OFR2 run on wolframite InNbO4 finished: unit-cell volume = 144.7 Å³, number of atoms in the cell = 12
r²SCAN+rVV10 run on defect chalcopyrite CdAl2Te4 [I-4] finished: unit-cell volume (14 atoms) = 451.8 Å³
DFT-r2SCAN run on copper scandium aluminum oxide (Cu2ScAlO4) [C2/m, monoclinic] finished: unit-cell volume (16 atoms) = 182.0 Å³
DFT-r2SCAN run on B2 HfNi finished: unit-cell volume = 31.38 Å³, number of formula units Z = 1